Simulation summary

With PET-OMat-S (machine-learned potential), we obtain for Ru<sub>2</sub>PtPd<sub>2</sub>Ni<sub>3</sub> (Pmm2) a unit cell volume of 106.8 Å³, a number of formula units Z of 1 and a volume per atom of 13.35 Å³.

Calculations on zinc-blende ZnSe (F-43m) with PBEsol yield a unit cell volume of 179.3 Å³ and a number of formula units Z of 4.